Computed values

Compound  Space group  Case  Theory  Remark  Result
ordered Mg₀.₂₅Zn₀.₇₅Zr  P4/mmm, No. 123  -  r2SCAN meta-GGA  -  real dielectric function ε1(633 nm) 5.9; optical dielectric constant (imaginary part, 633 nm) 27
ordered Mg₀.₈Zn₀.₂O  C2/m, No. 12  Li_Zn  r2SCAN with HSE06 band edges  further charges may be stable  number of unpaired electrons in the 0 charge state 1; number of unpaired electrons in the -1 charge state 0.00